DFT results

* orthorhombic MnFeCo6 [Cmmm]: MEAM (force field) volume of the conventional unit cell (16 atoms) 180.0 Å³
* tetragonal BaCd2ZnTe4 [I-42m]: r2SCAN+rVV10 volume of the conventional unit cell 521.3 Å³, number of atoms in the cell 16